DFT results

HfTaSi (Ima2) by SOGGA => E$_{f}$ -0.75 eV/atom
orthorhombic B$_{5}$PAs$_{2}$Sb$_{2}$ (Imm2) by GGA-PBEsol => lowest q = 0 optical phonon frequency ν$_{opt}$ (minus sign if imaginary) 106.3 cm-1